DFT results

compound; symmetry; system; method; remark; magnetic moment [μB/atom]
GeV3OS4; P2; -; r2SCAN+rVV10; -; 0.0
Fe-Co compound Fe3Co2; P-3m1; -1.5% biaxial strain in the (0001) plane; r2SCAN meta-GGA; -; 2.4
Zr10Pb3B14Bi; P3m1; -; r2SCAN meta-GGA; -; 0.0
Ta-V-Fe compound Ta5VFe4; P4/mmm; -; r2SCAN meta-GGA; -; 0.2
Ba3Sr2Ca2; C2/m; -; r2SCAN meta-GGA; -; 0.0
BiCu3O2(SeO3)2I; Pmmn; -; r2SCAN+U+rVV10; -; 0.2
MgInVS4; Imma; -; r2SCAN meta-GGA; -; 0.0
SrSm2Al2O7; I4/mmm; -; r2SCAN meta-GGA; 4f moments left out; 0.0